Task: estimate the r2SCAN result for LiCaFeF<sub>6</sub> (#84).
Answer: volume of the unit cell 237.2 Å³, number of formula units Z 2 and volume per atom 13.18 Å³

Q: What does r2SCAN give for Zr<sub>2</sub>CdN (#63)?
A: The cell volume is 272.3 Å³ and the number of atoms in the cell is 16.

Task: estimate the r2SCAN result for CsCl-type LuPd (Pm-3m).
Answer: unit cell volume 39.86 Å³ and number of atoms in the cell 2

Task: estimate the PBE+D3(BJ) result for In<sub>3</sub>GaSe<sub>4</sub> (#11).
Answer: volume of the unit cell (16 atoms) 451.2 Å³